Simulation summary

Bi$_{2}$Se$_{3}$ [P$\bar{3}$m1]
functional: r²SCAN+rVV10
calculated lowest direct band-gap energy E$_{dir}$: 0.730 eV
observed: Bi2Se3 (tetradymite, R-3m): band gap 0.27 eV (298 K)

K$_{2}$ZnAt$_{4}$O$_{12}$·2H$_{2}$O [C2]
functional: DFT-r2SCAN
volume: 13.3 Å^3/atom

Cu$_{2}$KO$_{4}$Y [P4/mmm]
functional: DFT-r2SCAN
magnetic moment per atom: 0.00 Bohr magnetons per atom

ScZr14Nb [Amm2]
functional: DFT-r2SCAN
orbital-resolved DOS at E$_{F}$ for Sc 3d (eV⁻¹ per Sc atom): 0.77
orbital-resolved DOS at E$_{F}$ for Zr 4d (eV⁻¹ per Zr atom): 1.03
orbital-resolved DOS at E$_{F}$ for Nb 4d (eV⁻¹ per Nb atom): 0.88

LaSbSrTe [R3m], Te-site N, optimal growth conditions for forming the defect
functional: r²SCAN+rVV10 with HSE06 band edges
defect formation energy at mid-gap: 1.46 eV

B$_{4}$SeZr$_{3}$ [R$\bar{3}$m]
functional: DFT-r2SCAN
magnetic moment per atom: 0.00 Bohr magnetons per atom

alpha-Hg2MoO4 [C2/c]
functional: r²SCAN+SOC
thermoelectric power of the undoped crystal along its lowest-resistivity direction at 900 K: -805 uV/K
undoped Seebeck coefficient along the second-best conducting direction at 900 K: 699 uV/K
undoped Seebeck coefficient along the third-best conducting direction at 900 K: 132 uV/K

Al$_{2}$O$_{3}$(100) (β-gallia structure) covered by Sr(111)
functional: r²SCAN+rVV10 with HSE06 band edges
E$_{c}$ − E$_{F}$ at the interface: 1.04 eV

PdPtSe$_{4}$ [C2/m]
functional: r²SCAN+rVV10
volume: 20.3 Å^3/atom

GeLa$_{6}$P$_{2}$S$_{3}$ [C2/m]
functional: r²SCAN+rVV10
bulk modulus: 78 GPa

PbSc$_{2}$Te$_{4}$ [P2/m]
functional: DFT-r2SCAN
density ρ: 5.82 g/cc
signed distance to the hull of all other phases (positive above): 33 meV per atom
atomisation energy per atom: 3.99 eV atom⁻¹

Co$_{2}$PdSe$_{4}$ [C2/m]
functional: DFT-r2SCAN
orbital-resolved DOS at E$_{F}$ for Co 3d (eV⁻¹ per Co atom): 0.58
orbital-resolved DOS at E$_{F}$ for Pd 4d (eV⁻¹ per Pd atom): 0.67
orbital-resolved DOS at E$_{F}$ for Se 4p (eV⁻¹ per Se atom): 0.37

CuScSb2S5 [Cmc21], Cu on Sc's site, in the growth that favours it most
functional: r²SCAN+rVV10 with HSE06 band edges
E$_{f}$(q = -2, E$_{F}$ = E$_{VBM}$): 2.59 eV
E$_{f}$(q = -3, E$_{F}$ = E$_{VBM}$): 4.59 eV
E$_{f}$(q = -4, E$_{F}$ = E$_{VBM}$): 5.83 eV

Pd3Pt3Ga2 [Pmmm]
functional: DFT-r2SCAN
real part of the dielectric function at 633 nm: 1.6
dielectric loss factor ε″ at 633 nm wavelength: 39

CaIn$_{4}$LaPd$_{2}$ [Amm2]
functional: DFT-r2SCAN
resistivity × MFP, worst axis: 21.6 ×10⁻¹⁶ Ω m²

LaPtSi$_{2}$ [Cmcm], (110) slab, La termination above Si
functional: DFT-r2SCAN
γ$_{surf}$: 1.33 J m⁻²